Computed values

- V7Rh [I4/mmm]: r2SCAN energy above hull 0.0 meV/atom, cohesive energy 4.98 eV/atom, states at Fermi level 0.83 per eV per atom, unenhanced Sommerfeld coefficient 15.60 mJ/(mol K²), density 7.25 g/cm³
- BiCo2O6 [P-31m]: r2SCAN+U energy above hull 99 meV/atom, states at Fermi level 0.58 per eV per atom, unenhanced Sommerfeld coefficient 12.33 mJ/(mol K²), density 7.65 g/cm³, formation energy with spin-orbit coupling -0.927 eV/atom